Calculated properties

crystal & space group & functional & volume [Å³/atom] \\
\hline
GeVZr & P4/nmm & GGA-PBE & 17.0 \\